Q: What does DFT-r2SCAN give for Ba2Al6SnTe12 (P4/n)?
A: The unit cell volume (Z = 2) is 1479 Å³.

Task: estimate the PET-OMat-S (machine-learned potential) result for CaInAuAl (Cmc2_1).
Answer: volume of the conventional unit cell (16 atoms) 356.5 Å³ and volume per atom 22.28 Å³